DFT results

## hexagonal WC (P-6m2), +1.2% uniaxial strain along [0001]
PBEsol results
mean transverse strain: -0.218 %

## zinc blende ZnS, +1.5% uniaxial deformation along [111]
PBEsol results
remark: doubtful
mean transverse strain: -0.264 %

## BiSbTe2 (P3m1), +1.2% uniaxial strain along [1-100]
PBE+D3(BJ) results
mean transverse strain: -0.386 %

## GaBP2 (R3m), +1.5% uniaxial strain along [11-20]
PBEsol results
mean transverse strain: -0.273 %

## Al$_{2}$LaGe$_{2}$ (P$\bar{3}$m1), +2% uniaxial deformation along [0001]
PBEsol results
mean transverse strain: -0.748 %

## CaBe2Ge2-type Ir$_{2}$LaSi$_{2}$, -1% uniaxial deformation along [001]
PBEsol results
mean transverse strain: 0.334 %

## 6H-SiC (P63mc), -0.8% uniaxial strain along [0001]
PBEsol results
mean transverse strain: 0.079 %

## Al$_{2}$ScN$_{3}$ (P3m1), +1% uniaxial deformation along [0001]
PBEsol results
mean transverse strain: -0.199 %

## ZnBeS$_{2}$ (P$\bar{4}$m2), -1.2% uniaxial deformation along [001]
PBEsol results
mean transverse strain: 0.432 %

## ordered Mg$_{0.5}$Zn$_{0.5}$Se (P3m1), +2.25% uniaxial deformation along [11$\bar{2}$0]
PBE results
mean transverse strain: -0.723 %

## B2NAs (P-4m2), -3% uniaxial strain along [110]
r2SCAN results
mean transverse strain: 0.613 %